Calculated properties

Task: estimate the r2SCAN+rVV10 result for Ac2SiO4Te (#57).
Answer: shear modulus 47 GPa and elastic modulus 122 GPa

Q: What does r2SCAN meta-GGA give for Y2SbO2 (#139)?
A: The shear modulus is 36.3 GPa, the elastic modulus is 94.6 GPa, the Poisson's ratio is 0.30, the mass density is 5.61 g cm⁻³, the K is 78.9 GPa and the universal anisotropy index A^U is 1.1.

Task: estimate the r2SCAN meta-GGA result for CuAs2Te (#12).
Answer: shear modulus 35.0 GPa, elastic modulus 89.3 GPa, Poisson's ratio 0.27, mass density 6.83 g cm⁻³, K 62.7 GPa and universal anisotropy index A^U 1.1

Task: estimate the r2SCAN meta-GGA result for FeCoSi (C2/m).
Answer: shear modulus 100 GPa

Task: estimate the r2SCAN meta-GGA result for RuPdZnAl (F-43m).
Answer: shear modulus 98.1 GPa, elastic modulus 252 GPa, Poisson's ratio 0.28, mass density 9.21 g cm⁻³, K 194 GPa and universal anisotropy index A^U 0.17

Task: estimate the r2SCAN meta-GGA result for K4B10O15(OH)4 (C2/c).
Answer: shear modulus 20.7 GPa, elastic modulus 52.3 GPa, Poisson's ratio 0.26, mass density 2.34 g cm⁻³, K 34.7 GPa and universal anisotropy index A^U 1.4

Q: What does r2SCAN+rVV10 give for TiO(IO3)2 (#36)?
A: The shear modulus is 42.1 GPa, the elastic modulus is 93.8 GPa, the Poisson's ratio is 0.12, the mass density is 4.66 g cm⁻³, the K is 38.6 GPa and the universal anisotropy index A^U is 0.46.

Task: estimate the r2SCAN meta-GGA result for Eu3O4Br (Cmcm).
Answer: shear modulus 34.7 GPa, elastic modulus 93.0 GPa, Poisson's ratio 0.34, mass density 6.79 g cm⁻³, K 97.1 GPa and universal anisotropy index A^U 1.5
Experimentally, Eu3O4Br (phase not stated) has a density of 6.799 g/cm³ (orthorhombic).

Task: estimate the r2SCAN meta-GGA result for CsY6Bi2Te5 (#156).
Answer: shear modulus 23 GPa and elastic modulus 60 GPa

Task: estimate the r2SCAN meta-GGA result for brown phase BaNd2CuO5.
Answer: shear modulus 65.9 GPa, elastic modulus 170 GPa, Poisson's ratio 0.29, mass density 7.19 g cm⁻³, K 134 GPa and universal anisotropy index A^U 0.26

Task: estimate the r2SCAN meta-GGA result for Y8Se (#189).
Answer: shear modulus 25.7 GPa, elastic modulus 64.7 GPa, Poisson's ratio 0.26, mass density 4.71 g cm⁻³, K 44.7 GPa and universal anisotropy index A^U 0.40

Task: estimate the r2SCAN meta-GGA result for CoRh4Al5 (#123).
Answer: shear modulus 121 GPa, elastic modulus 303 GPa, Poisson's ratio 0.26, mass density 7.82 g cm⁻³, K 208 GPa and universal anisotropy index A^U 0.03

Task: estimate the r2SCAN meta-GGA result for BaSr7Mn4Ge8O4S24 (#8).
Answer: shear modulus 20 GPa and elastic modulus 52 GPa

Q: What does r2SCAN meta-GGA give for Zr2Pd3Au (#99)?
A: The shear modulus is 62.0 GPa, the elastic modulus is 165 GPa, the Poisson's ratio is 0.33, the mass density is 11 g cm⁻³, the K is 164 GPa and the universal anisotropy index A^U is 0.72.

Task: estimate the r2SCAN+rVV10 result for Tl2Ti2O5 (#12).
Answer: shear modulus 25 GPa and elastic modulus 67 GPa

Q: What does r2SCAN meta-GGA give for Nd2Ta2O7Cl2 (C2/m)?
A: The shear modulus is 63.6 GPa, the elastic modulus is 166 GPa, the Poisson's ratio is 0.30, the mass density is 7.23 g cm⁻³, the K is 135 GPa and the universal anisotropy index A^U is 0.83.